Simulation summary

Within r2SCAN meta-GGA, Al1 Ca2 Ga1 Ir2(001) surface [C2/c, no. 15] (film 6.2 angstroms in thickness) is found to have a workfunction of 3.65 eV.